Crystal & Symmetry & Method & Remark & Unit-cell volume [Å³] & Number of formula units Z & Volume per atom [Å³] \\
\hline
PdPtMn$_2$ & F$\bar{4}$3m & MACE-MPA-0 (machine-learned potential) & not the ground state & 241.0 & 4 & 15.06 \\